First-principles data

Task: estimate the PET-OMAD-S (machine-learned potential) result for gallium(III) arsenide.
Answer: conventional cell volume (8 atoms) 181.7 Å³

Task: estimate the r2SCAN result for PbRhKH6 (F-43m, cubic).
Answer: conventional cell volume (Z = 4) 451.8 Å³ and volume per atom 12.55 Å³

Q: What does r2SCAN+rVV10 give for bismuth(III) oxide (Pnma, orthorhombic)?
A: The conventional cell volume is 331.0 Å³ and the number of formula units Z is 4.

Q: What does HSE06 give for YCoIn2 (Cmcm)?
A: The conventional cell volume is 326.1 Å³, the number of formula units Z is 4 and the volume per atom is 20.38 Å³.

Task: estimate the r2SCAN result for Li5NBr2 (Immm, orthorhombic).
Answer: conventional cell volume 274.6 Å³ and number of formula units Z 2

Task: estimate the MACE-MPA-0 (machine-learned potential) result for TlErTe2 (R-3m) (remark: not the ground state).
Answer: conventional cell volume (hexagonal axes) 418.1 Å³ and number of formula units Z 3

Task: estimate the PBE result for rhombohedral iron trifluoride (R-3c, rhombohedral).
Answer: conventional cell volume (hexagonal axes) 342.5 Å³ and number of formula units Z 6

Q: What does r2SCAN+rVV10 give for Sn2Cs2S3 (I213, cubic)?
A: The conventional cell volume is 1102 Å³, the number of formula units Z is 4 and the volume per atom is 39.34 Å³.

Q: What does LDA give for NiBaCl6 (R-3m, rhombohedral)?
A: The conventional cell volume (hexagonal axes) is 522.7 Å³ and the number of formula units Z is 3.

Q: What does PET-OMAD-S (machine-learned potential) give for thallium indium disulfide-III?
A: The conventional cell volume is 186.6 Å³ and the number of atoms in the cell is 8.

Task: estimate the LDA result for InNb5 (P4/mmm, tetragonal).
Answer: conventional cell volume (Z = 1) 106.0 Å³

Q: What does PBE give for Sr2ZrNbO6 (P4/mmm)?
A: The conventional cell volume (10 atoms) is 139.8 Å³ and the volume per atom is 13.98 Å³.

Task: estimate the HSE06 result for GaTa2Ge (R3m, rhombohedral).
Answer: conventional cell volume (hexagonal axes) 201.9 Å³, number of atoms in the cell 12 and volume per atom 16.83 Å³

Task: estimate the r2SCAN+rVV10 result for Zn2Sr4Sb2S3 (P-3m1, trigonal).
Answer: conventional cell volume (Z = 1) 297.8 Å³

Q: What does r2SCAN+rVV10 give for ReMo3Sb4O4F36 (P1, triclinic)?
A: The conventional cell volume (Z = 1) is 677.8 Å³.

Task: estimate the r2SCAN+rVV10 result for WO2Cl2·H2O (Pmn21).
Answer: conventional cell volume 238.6 Å³ and number of atoms in the cell 16